First-principles data

PBEsol predicts that As substituting for Ge in Fe3Ge in Pm-3m (1 in 8) (remark: doubtful) has a net spin magnetic moment per cell of 49.21 Bohr magnetons.